{"compound": "Ge2Si3Sn", "space_group": "P3m1, no. 156", "method": "PET-OMAD-S (machine-learned potential)", "volume of the unit cell (Z = 1) [Å³]": 138.2}
{"compound": "Pb4CdTe5 (lead cadmium telluride)", "space_group": "I4/m, no. 87", "method": "r2SCAN+rVV10", "volume of the unit cell (20 atoms) [Å³]": 657.0}
{"compound": "S4Se2Sn2Zr", "space_group": "P3m1, no. 156", "method": "HSE06+D3(BJ)", "volume of the unit cell (9 atoms) [Å³]": 202.1}
{"compound": "Ba3Pd2In3", "space_group": "Cmcm", "method": "r2SCAN", "volume of the unit cell (Z = 4) [Å³]": 1002}
{"compound": "SrPdP", "space_group": "P-6m2", "method": "r2SCAN", "volume of the unit cell [Å³]": 66.20, "number of formula units Z": 1}
{"compound": "W", "space_group": "Im-3m, no. 229", "method": "PBE", "volume of the unit cell (2 atoms) [Å³]": 32.25, "volume per atom [Å³]": 16.12}
{"compound": "huanzalaite (MgO4W)", "method": "PET-OMAD-S+D3(BJ) (machine-learned potential)", "volume of the unit cell (Z = 2) [Å³]": 129.1}
{"compound": "TaMo2B6 (tantalum molybdenum boride)", "space_group": "P6/mmm, no. 191", "method": "MACE-MPA-0 (machine-learned potential)", "volume of the unit cell (9 atoms) [Å³]": 80.66}
{"compound": "L21 AlCu2Sc", "method": "r2SCAN", "volume of the unit cell [Å³]": 233.6, "number of atoms in the cell": 16}
{"compound": "CdCl2 (cadmium chloride)", "space_group": "R-3m, no. 166", "method": "PBE+D3(BJ)", "volume of the unit cell (hexagonal axes, 9 atoms) [Å³]": 225.1}
{"compound": "Y2CuIn3 intermetallic", "space_group": "P3m1, no. 156", "method": "r2SCAN", "volume of the unit cell (6 atoms) [Å³]": 142.6}
{"compound": "ZnGa2O4 (zinc gallium oxide)", "space_group": "R3m, no. 160", "method": "r2SCAN", "volume of the unit cell (hexagonal axes, Z = 12) [Å³]": 866.9}
{"compound": "NiPS3", "space_group": "C2/m, no. 12", "method": "HSE06+D3", "remark": "D3 may have made this false", "volume of the unit cell [Å³]": 356.6, "number of atoms in the cell": 20}
{"compound": "As5In6Sb", "space_group": "P3m1, no. 156", "method": "GFN1-xTB (tight binding)", "volume of the unit cell (Z = 1) [Å³]": 350.2, "volume per atom [Å³]": 29.18}
{"compound": "La4NiS3 (lanthanum nickel sulfide)", "space_group": "P2/c, no. 13", "method": "r2SCAN", "volume of the unit cell [Å³]": 413.1, "number of formula units Z": 2}
{"compound": "BaSr2Mg3O6 (barium strontium magnesium oxide)", "space_group": "C2, no. 5", "method": "rigid-ion Morse (force field)", "volume of the unit cell [Å³]": 388.0, "number of atoms in the cell": 24}
{"compound": "Pt2Al3 intermetallic", "space_group": "P-3m1, no. 164", "method": "PBEsol", "volume of the unit cell [Å³]": 79.70, "number of formula units Z": 1}
{"compound": "Hf3S5Se", "space_group": "Cm, no. 8", "method": "PET-OMat-S+D3(BJ) (machine-learned potential)", "volume of the unit cell (18 atoms) [Å³]": 397.4}
{"compound": "Ba4PtAu intermetallic", "space_group": "C2/m, no. 12", "method": "SOGGA", "volume of the unit cell [Å³]": 530.7, "number of formula units Z": 2}
{"compound": "Be3WN4", "space_group": "P-3m1", "method": "r2SCAN", "volume of the unit cell (Z = 2) [Å³]": 150.9}
{"compound": "Ag2GeK2S4", "space_group": "Fddd, no. 70", "method": "r2SCAN", "volume of the unit cell (72 atoms) [Å³]": 1798}
{"compound": "Ni2Ga2O5 (nickel gallium oxide)", "space_group": "P21/m, no. 11", "method": "r2SCAN+U", "volume of the unit cell [Å³]": 713.5, "number of formula units Z": 8}
{"compound": "YVRh2Bi2 intermetallic", "space_group": "Pmn21, no. 31", "method": "r2SCAN", "volume of the unit cell [Å³]": 260.6, "number of formula units Z": 2, "volume per atom [Å³]": 21.72}
{"compound": "Cs2AgCuBr6 (cesium silver copper bromide)", "space_group": "I4/mmm, no. 139", "method": "PET-MAD-S 1.6+D3(BJ) (machine-learned potential)", "volume of the unit cell (Z = 2) [Å³]": 614.5}